r²SCAN predicts that Y2AuSn (Amm2, orthorhombic) has an elastic constant C44 of 33.4 GPa, an elastic constant C55 of 51.2 GPa and an elastic constant C66 of 65.2 GPa. r²SCAN predicts that Pd4Pt3Cu2 (C2/m, monoclinic) has an elastic constant C44 of 88.4 GPa, an elastic constant C55 of 97.2 GPa, an elastic constant C66 of 83.2 GPa, an elastic constant C15 of -8.2 GPa, an elastic constant C25 of 6.3 GPa and an elastic constant C35 of -6.2 GPa. r²SCAN predicts that RuAsTe (P21/c, monoclinic) has an elastic constant C11 of 246 GPa, an elastic constant C12 of 61.7 GPa, an elastic constant C13 of 67.1 GPa, an elastic constant C22 of 311 GPa, an elastic constant C23 of 60.4 GPa and an elastic constant C33 of 257 GPa. r²SCAN gives BaMg2Ga2 (I4/mmm) an elastic constant C11 of 86.8 GPa, an elastic constant C12 of 13.3 GPa, an elastic constant C13 of 26.0 GPa, an elastic constant C33 of 68.3 GPa, an elastic constant C44 of 36.6 GPa and an elastic constant C66 of 29.4 GPa. r²SCAN gives ordered In0.75Al0.25N (Cm, monoclinic) an elastic constant C11 of 255 GPa, an elastic constant C12 of 98.9 GPa, an elastic constant C13 of 114 GPa, an elastic constant C22 of 247 GPa, an elastic constant C23 of 109 GPa and an elastic constant C33 of 242 GPa. r2SCAN+U predicts that Na3Co(CO3)(PO4) (P21, monoclinic) has an elastic constant C46 of 0.9 GPa. r2SCAN+rVV10 predicts that ordered CdSe0.25S0.75 (Pmn21, orthorhombic) has an elastic constant C11 of 82.0 GPa, an elastic constant C12 of 52.9 GPa, an elastic constant C13 of 45.8 GPa, an elastic constant C22 of 82.0 GPa, an elastic constant C23 of 45.9 GPa and an elastic constant C33 of 91.4 GPa. r2SCAN+rVV10 gives C16H30Al2N2O2 (P-1, triclinic) an elastic constant C11 of 15.4 GPa, an elastic constant C12 of 8.2 GPa, an elastic constant C13 of 10.8 GPa, an elastic constant C22 of 19.4 GPa, an elastic constant C23 of 7.8 GPa and an elastic constant C33 of 20.8 GPa. r²SCAN predicts that Y2NiIr (Amm2) has an elastic constant C44 of 41.6 GPa, an elastic constant C55 of 46.5 GPa and an elastic constant C66 of 41.8 GPa. r²SCAN predicts that Cu3ZnF8 (P1) has an elastic constant C11 of 85.1 GPa, an elastic constant C12 of 16.7 GPa, an elastic constant C13 of 62.9 GPa, an elastic constant C22 of 86.9 GPa, an elastic constant C23 of 33.4 GPa and an elastic constant C33 of 108 GPa. r²SCAN gives Bi3VO7 (P-1, triclinic) an elastic constant C11 of 56.8 GPa, an elastic constant C12 of 13.2 GPa, an elastic constant C13 of 27.9 GPa, an elastic constant C22 of 64.6 GPa, an elastic constant C23 of 27.7 GPa and an elastic constant C33 of 107 GPa. r²SCAN gives SrCaAs2O7 (P-1, triclinic) an elastic constant C45 of -1.1 GPa, an elastic constant C46 of -1.8 GPa and an elastic constant C56 of -2.0 GPa. r²SCAN gives TbMoO4Cl (C2/m, monoclinic) an elastic constant C11 of 150 GPa, an elastic constant C12 of 42.6 GPa, an elastic constant C13 of 67.8 GPa, an elastic constant C22 of 164 GPa, an elastic constant C23 of 29.4 GPa and an elastic constant C33 of 129 GPa. r2SCAN+rVV10 gives K3SnSe3 (P21/c) an elastic constant C11 of 30.9 GPa, an elastic constant C12 of 13.1 GPa, an elastic constant C13 of 14.1 GPa, an elastic constant C22 of 34.5 GPa, an elastic constant C23 of 11.6 GPa and an elastic constant C33 of 42.6 GPa. r²SCAN gives Ti4Ni3Pd2 (C2/m, monoclinic) an elastic constant C44 of 83.8 GPa, an elastic constant C55 of 58.1 GPa, an elastic constant C66 of 70.2 GPa, an elastic constant C15 of 13.7 GPa, an elastic constant C25 of -6.1 GPa and an elastic constant C35 of -21.8 GPa. r²SCAN gives Hf4PdC3 (R-3m) an elastic constant C11 of 386 GPa, an elastic constant C12 of 95.1 GPa, an elastic constant C13 of 129 GPa, an elastic constant C33 of 328 GPa, an elastic constant C44 of 84.0 GPa and an elastic constant C14 of -31.3 GPa. r²SCAN predicts that TaCo2B (P21/c, monoclinic) has an elastic constant C46 of -14.1 GPa. r²SCAN gives Cs2U3O8(TeO3)2 (P-1, triclinic) an elastic constant C45 of 3.9 GPa, an elastic constant C46 of 2.6 GPa and an elastic constant C56 of 9.1 GPa. r²SCAN gives CaY2Al6 (P6/mmm) an elastic constant C11 of 171 GPa, an elastic constant C12 of 33.1 GPa, an elastic constant C13 of 41.0 GPa, an elastic constant C33 of 78.9 GPa and an elastic constant C44 of 70.2 GPa. r²SCAN gives YSc2Pt2In3 (Amm2, orthorhombic) an elastic constant C11 of 118 GPa, an elastic constant C12 of 68.5 GPa, an elastic constant C13 of 75.9 GPa, an elastic constant C22 of 157 GPa, an elastic constant C23 of 81.8 GPa and an elastic constant C33 of 151 GPa. r2SCAN+rVV10 gives KTl5Br6 (C2/m, monoclinic) an elastic constant C44 of 15.7 GPa, an elastic constant C55 of 15.8 GPa, an elastic constant C66 of 8.9 GPa, an elastic constant C15 of -9.5 GPa, an elastic constant C25 of 9.6 GPa and an elastic constant C35 of 0.1 GPa. PBEsol+U predicts that La5V2O12 (C2, monoclinic) has an elastic constant C46 of 7.6 GPa. r²SCAN gives ordered Zr0.5Ti2.5Zn2 (P4/mmm, tetragonal) an elastic constant C11 of 165 GPa, an elastic constant C12 of 86.7 GPa, an elastic constant C13 of 105 GPa, an elastic constant C33 of 146 GPa, an elastic constant C44 of 102 GPa and an elastic constant C66 of 82.7 GPa. r2SCAN+rVV10 gives C5H6O4Zn (P2/c, monoclinic) an elastic constant C11 of 43.5 GPa, an elastic constant C12 of 15.4 GPa, an elastic constant C13 of 18.8 GPa, an elastic constant C22 of 44.8 GPa, an elastic constant C23 of 7.7 GPa and an elastic constant C33 of 30.5 GPa.